r²SCAN+rVV10 gives InLaS$_{4}$Sr (Pnma, no. 62) a decomposition energy ΔE$_{d}$ (compound minus competing phases) of 38 meV/atom.
r²SCAN+rVV10 predicts that In2SnO5 (P1) has a decomposition energy ΔE$_{d}$ (compound minus competing phases) of 37 meV/atom and a cohesion energy of 4.76 eV atom⁻¹.
r²SCAN+rVV10 gives C$_{2}$CoTh$_{2}$ (I4/mmm, no. 139) a decomposition energy ΔE$_{d}$ (compound minus competing phases) of -31 meV/atom and a DOS at E$_{F}$ of 0.38 per eV per atom.
r²SCAN+rVV10 gives GaInTe$_{2}$ (Pnma, no. 62) a decomposition energy ΔE$_{d}$ (compound minus competing phases) of 12 meV/atom.